DFT results

formula & symmetry & functional & total magnetic moment [μB/formula unit] \\
\hline
C2H4B6O7 & C2 & DFT-PBE & 0.00 \\